First-principles data

Task: estimate the DFT (r2SCAN) result for Ru7B3 (P63mc).
Answer: SC gap 1.9 meV, spread in the pairing gap Δ 13 %, London magnetic penetration depth 100 nm, coherence length ξ 10 nm, renormalized Sommerfeld coefficient γ$_{0}$(1 + λ$_{ep}$) 44 mJ/(K² mol of formula units) and sum of the spin-up and spin-down DOS at the Fermi energy 0.95 per eV per atom